Calculated properties

## minrecordite CaZnC$_2$O$_6$
r²SCAN results
total spin moment: 0.00 μB/formula unit